Simulation summary

| crystal | space group | case | functional | remark | zero-phonon line for hole capture in charge state -1 [eV] | relaxation energy for hole capture in charge state -1 [eV] | ⟨ħω⟩ (h⁺ capture, initial q = -1) [meV] | lower-bound Huang-Rhys factor for capture of a hole by the defect with charge -1 | classical NMP hole-capture barrier (initial charge state -1) [eV] | emission peak energy for radiative hole capture in charge state -1 [eV] |
|---|---|---|---|---|---|---|---|---|---|---|
| SrSbS2F | P-1 | sulfur antisite on the fluorine site (S_{F}), site 2i at 0.0 0.25 1.0 | r2SCAN+rVV10 with HSE06 band edges | further charges may be stable | 1.38 | 0.43 | 26 | 16.9 | 0.52 | 0.95 |
| MgZn2(AsO4)2 | P2_1/c | vacant arsenic site (Va_{As}) | r2SCAN with HSE06 band edges | - | 2.60 | 1.09 | 49 | 22.3 | 0.52 | 1.50 |